First-principles data

Compound & Space group & Case & Functional & Result \\
\hline
orthorhombic RbPN2 & No. 64 & temperature: 300 & Boltzmann equation in PET-MAD, on a structure that the potential relaxed and DFT didn't & average κL at 300 K (MLIP, BTE) 6.59 W/(m K); lattice thermal conductivity (LTC) along the highest-LTC direction, MLFF-based BTE, 300 K 10.55 W/(m K); lowest principal lattice thermal conductivity (LTC) at 300 K from a phonon BTE calculation with a machine learning potential (MLP) 1.73 W/(m K); highest-to-lowest directional ratio of lattice thermal conductivity κl at 300 K obtained by solving the BTE with a machine learning potential (MLP) 6.08; orientation-averaged phonon thermal conductivity at 300 K excluding phonon-isotope scattering (BTE with MLIP force constants) 6.62 W/(m K); mode-averaged relative phonon linewidth ⟨Γ/ω⟩ (MLFF + BTE, 300 K) 1.5 % \\
monoclinic MoSCl & No. 11 & - & r²SCAN+rVV10 & E_f -0.9 eV per atom \\